Simulation summary

We ran r²SCAN on orthorhombic TiCs2Cl4 in Cmcm and found that its total spin moment per formula unit is 0.00 μB.
We ran r²SCAN on orthorhombic WAlSr3N5 in Cmcm and found that its total spin moment per formula unit is 0.00 μB.